Calculated properties

Q: What does r²SCAN+rVV10 give for monoclinic CsTlSnSe2 (C2/m)?
A: The average electron effective mass is 0.33 mₑ.

Q: What does r²SCAN give for monoclinic VCo2Ni2 (C2/m)?
A: The net spin moment is 0.7 μB per atom.

Q: What does r²SCAN+rVV10 give for amorphous Ga28As36S36 (remark: a learned potential made the glass)?
A: The average As Born effective charge Z* is -0.01 e, the average Ga Born effective charge Z* is 2.71 e and the average S Born effective charge Z* is -2.09 e.

Q: What does r²SCAN+rVV10 give for C10H20O3S2 (P-1)?
A: The average volume per atom is 9 Å³/atom.

Task: estimate the HSE result for Ti2TaCu6 (P6/mmm).
Answer: density of states within about 0.4 eV of the Fermi energy 0.414 states/eV per atom

Task: estimate the HSE result for tetragonal Cs2UI2Cl4 (I4/mmm).
Answer: largest sphere-integrated U moment magnitude 1.86 Bohr magnetons

Task: estimate the r²SCAN result for tetragonal Ni2CuZn (I4/mmm).
Answer: average volume per atom 11 Å³/atom

Q: What does r²SCAN give for triclinic ordered Cs0.5Rb0.5Zn4SbTe3O16 (P-1)?
A: The mass density is 5.71 g/cm³, the E_hull (compound itself excluded from the hull) is 54 meV/atom and the crystal binding energy relative to isolated atoms is 3.84 eV/atom.

Task: estimate the r²SCAN result for tetragonal Sc4Co3Ru (P4/mmm).
Answer: largest atomic magnetic moment 1.25 Bohr magnetons, magnetization 0.00 T and magnitude of the spin polarisation P at the Fermi energy 0.00 %

Q: What does r²SCAN give for monoclinic Ba3Sr2Au2 (C2/m)?
A: The magnetization is 0.014 T and the spin polarisation at the Fermi level is 20 %.

Task: estimate the r²SCAN result for orthorhombic Hf3AuN (Cmcm).
Answer: bulk modulus B 184 GPa

Task: estimate the r²SCAN result for monoclinic Na2ZnSiO4 (Pc).
Answer: C44 48.8 GPa, C55 49.4 GPa, C66 23.8 GPa, C15 1.2 GPa, C25 2.4 GPa and C35 -2.4 GPa

Task: estimate the r²SCAN result for Sr2LaIn3 (Cmmm).
Answer: interband ε2 at 3 eV 6.8 and interband ε2 at 5 eV 3.8

Q: What does r²SCAN give for tetragonal InGaAlBN4 (I-4)?
A: The static relative permittivity is 11.

Q: What does r²SCAN give for a (101) slab of tetragonal ordered BeSn0.5Ge0.5P2 (I-4) (outermost layer P, subsurface Be)?
A: The WF is 5.4 eV.

Q: What does HSE give for hexagonal NaSrP (P-62m)?
A: The optical dielectric constant is 6.63, the optical refractive index is 2.57, the optical birefringence is 0.017, the reflectivity below the band gap is 0.194 and the optical polarizability is 11.7 Å³ per formula unit.